Simulation summary

r²SCAN run on Ru2Al3 (space group I4/mmm) finished: volume of the conventional unit cell (Z = 2) = 135.2 Å³
PBEsol run on LuTaO4 (space group P2/c) (remark: doubtful: it relaxed to a cell whose proportions differ from the given one's by over 8%) finished: volume of the conventional unit cell (12 atoms) = 138.4 Å³